SevenNet-l3i5 (machine-learned potential) run on MoZrGe4 (F222) finished: volume = 16.9 Å³ per atom
DFT-HSE06 run on Ga4La3 (Immm) finished: volume = 26.5 Å³ per atom